With the study of doping limits (r2SCAN, against HSE06's band edges), we obtain for CdGaON in Pca2_1 a n-type doping limit below the conduction-band bottom of -1.25 eV, a p-type doping limit above the valence-band top of 1.79 eV and a lower doping limit of -1.25 eV.

With the study of doping limits (r2SCAN, against HSE06's band edges), we obtain for scheelite-type CaMoO4 a n-type doping limit below the conduction-band bottom of -0.37 eV and a p-type doping limit above the valence-band top of 1.24 eV.